First-principles data

DFT-HSE06 run on Sn₂Te (Cmcm) finished: average DOS within approximately ±0.2 eV of the Fermi level = 0.063 states/eV per atom